{"compound": "Y3GaO6", "space_group": "Cmc21, no. 36", "method": "r2SCAN, at 300 K with vibrations", "equilibrium volume at 300 K (r2SCAN + phonons) [Å^3/atom]": 13.41}